First-principles data

Formula & Space group & Theory & ΔEf [eV atom⁻¹] & experiment \\
\hline
Cu4ReTe3Se & Cm & PBEsol & 0.19 & - \\
Ga6Al5 & C2/m & r²SCAN & 0.10 & - \\
NaNi2SnTe2 & P-6m2 & r²SCAN & -0.44 & - \\
CaPt2BP & I4mm & optB86b-vdW & -0.66 & - \\
La2RuIrP2O2 & P-4m2 & r²SCAN & -2.26 & - \\
PdAu & P-3m1 & PET-OMAD-S (machine-learned potential) & -0.01 & - \\
NiIrGe2 & Pmn21 & r²SCAN & -0.34 & - \\
PdIn4Ga & I41/amd & r²SCAN & -0.26 & - \\
VRh2Cu & P4/mmm & r²SCAN & -0.28 & - \\
LaYCoNiSe6 & R3 & PET-OMat-S (machine-learned potential) & -0.97 & - \\
Ba3ZnO4 & Pnma & r²SCAN+rVV10 & -2.52 & - \\
Cu4ZrSnS6 & Cm & r²SCAN & -0.69 & - \\
Nb2InB2 & Cmmm & r²SCAN-L & -0.40 & - \\
Sc6C2O3N & C2/m & r²SCAN & -2.37 & - \\
BaPdAu2 & R-3m & r²SCAN+SOC & -0.58 & - \\
NaCa4B3N6 & Im-3m & r²SCAN+rVV10 & -1.32 & - \\
Ba3CaY3Te8 & R-3m & r²SCAN+rVV10 & -1.85 & - \\
MoB2 & P63/mmc & PET-OMat-S (machine-learned potential) & -0.44 & MoB2 (hexagonal, P6/mmm): formation enthalpy = -96.2 kJ/mol, or -0.332 eV/atom (298 K) \\
TaNbWMo & F-43m & PBEsol & -0.12 & - \\
Ag3Au3Zn2 & Cmcm & r²SCAN & -0.09 & - \\
BaGeC2 & Cmcm & r²SCAN & -0.39 & - \\
Sr2Fe3Sb(PO4)6 & R3 & r²SCAN+U & -2.46 & - \\
LaPdZn & Pnma & PBEsol & -0.67 & - \\
BaSnSeS2 & Pnma & HSE06+D3 & -1.35 & - \\
SrCaAuGa & Amm2 & r²SCAN & -0.61 & - \\
Cu2HgSiS3Se & Cm & PET-OMat-S (machine-learned potential) & -0.36 & - \\
HfAgNiAl & P63mc & r²SCAN & -0.33 & - \\
InAlS3 & P61 & r²SCAN & -1.02 & - \\
Cs4La3PuO8 & R-3m & r²SCAN & -2.75 & - \\
Ba5Cu2Ga & I4/mcm & r²SCAN & -0.09 & - \\
RbInSn & P4/nmm & r²SCAN & -0.31 & - \\
MnFe2GeH & P4/mmm & r²SCAN & -0.07 & - \\